Formula; Symmetry; System; Method; Remark; Result
Hf₂TiB₆; P6/mmm, no. 191; -; HSE06; -; density of electronic states g(E) within roughly 0.2 eV on either side of the Fermi level 0.089 states/eV per atom
WSr₃O₆; P1, no. 1; -; r²SCAN+U; -; compression modulus 102 GPa
a-(SiO₂)₀.₄₂₁(CaO)₀.₄₀₉(Al₂O₃)₀.₁₇; -; -; r2SCAN; a learned potential made the glass; static relative permittivity 8.20
zinc-blende InP; -; missing indium atom paired with carbon on the phosphorus site; HSE06; C_P–v_In can rearrange into a lower defect; "metastable charge-state transition level (−1/−2) referenced to the VBM 1.01 eV; metastable charge-state transition level (−1/−2) under the CBM 0.34 eV; metastable charge-state transition level (−2/−3) referenced to the VBM 0.88 eV; metastable charge-state transition level (−2/−3) under the CBM 0.48 eV"
Na2Pr4O2Cl9; P21/m; -; r2SCAN; -; "phonon cutoff frequency 523 cm^-1; phonon band centre 171 cm^-1; TD derived from the average phonon frequency 328 K; maximum phonon gap 81 cm^-1; zero-point energy correction 31.8 meV/atom; specific heat cv at 298 K 0.411 kJ/(kg K)"
GaPd₉Sb₂; P4/mmm, no. 123; -; r2SCAN; -; "NN Pd–Ga separation 2.75 Å; dNN(Pd–Pd) 2.75 Å; NN Pd–Sb separation 2.79 Å"
trigonal Y₂O₂S; -; native sulfur interstitial; r²SCAN with HSE06 band edges; further charges may be stable; "charge-state transition level (0/−2) referenced to the VBM 2.48 eV; charge-state transition level (0/−2) under the CBM 1.66 eV"
Cd4ZnSTeSe3; C2; +0.8% uniaxial strain along [010]; r2SCAN; -; V/N 28.1 Å^3/atom
MgRhGe; P4/nmm; -; r2SCAN; -; density of electronic states at εF 0.40 per eV per atom
Fr₂Sb₃; Fmmm, no. 69; -; PET-MAD-S 1.6 (machine-learned potential); -; E_form -0.45 eV per atom
Al₆TiTa; Cmme, no. 67; under 8 GPa pressure; optPBE-vdW; -; V/N 15.1 Å^3/atom
AlRu₅Ti₄; P4/mmm, no. 123; -; r2SCAN; -; "⟨q_Bader⟩(Ti) 1.45 e; ⟨q_Bader⟩(Ru) -1.54 e; ⟨q_Bader⟩(Al) 1.89 e"